Computed values

With r²SCAN+rVV10, we obtain for Te-S-As glass (32 at.% S and 8 at.% As, balance Te) (remark: a learned potential made the glass) a material density of 4.79 g/cc.

Calculations on γ′-Cu3Al (100)/hexagonal BeO (10-10) with r²SCAN+rVV10 (remark: this method failed a lab check: work of separation) yield an ideal work of separation (W_sep) of 1.04 J/m2.

With PET-OMat-S (machine-learned potential), we obtain for Al3Fe3PtRu2Ti3 [#44] a S-wave velocity of the polycrystalline material of 3.562 km s⁻¹ and a θ_D^el of 497.4 K.

Calculations on In3RuSc3Ge2 [#189] with r2SCAN yield an optical absorption per unit volume of a small spherical particle in water between 400 and 700 nm of 8.8 μm²/μm³ and an optical absorption per unit volume of a small spherical particle in water between 700 and 1350 nm of 3.8 μm²/μm³.